| Crystal | Space group | Theory | Result |
|---|---|---|---|
| CoPdO4 | P21/c, No. 14 | r²SCAN+U | Co local moment 0.28 Bohr magnetons; Pd local moment 0.10 Bohr magnetons |
| Ti6VSn | Amm2 | r2SCAN | V local moment -2.30 Bohr magnetons; Sn local moment -0.04 Bohr magnetons |
| Ac3Ni2GaO9 | P-3m1 | r²SCAN+U | Ni local moment 1.21 Bohr magnetons |
| CsReBr6 | C2/c, No. 15 | r²SCAN+rVV10 | Re local moment 1.42 Bohr magnetons |
| Y3ScGa2 | Ibam | r2SCAN | Sc local moment 0.44 Bohr magnetons; Ga local moment -0.04 Bohr magnetons |
| SrCuOSe | P63mc, No. 186 | r2SCAN | Cu local moment 0.26 Bohr magnetons; O local moment 0.11 Bohr magnetons; Se local moment 0.09 Bohr magnetons |
| CaLaFe2O6 | Pmn21, No. 31 | r²SCAN+U | Fe local moment 3.76 Bohr magnetons |
| RbNiPu2S4 | Cmcm | r2SCAN | Ni local moment -0.86 Bohr magnetons; Pu local moment 4.68 Bohr magnetons |
| C8H22CeCl3O3 | P-1, No. 2 | r²SCAN+rVV10 | Ce local moment 0.96 Bohr magnetons |
| VCrFe6 | Pm-3, No. 200 | r2SCAN | V local moment -1.59 Bohr magnetons; Cr local moment -2.55 Bohr magnetons; Fe local moment 2.69 Bohr magnetons |
| Mn6Co5Ir | Immm, No. 71 | r2SCAN | Ir local moment 0.09 Bohr magnetons |
| NaIn2UCl6 | R3 | r²SCAN+U | U local moment 2.71 Bohr magnetons |